Computed values

Ruddlesden-Popper barium orthostannate (I4/mmm, #139) by DFT (r2SCAN) → splitting of the top two valence bands 0.15 eV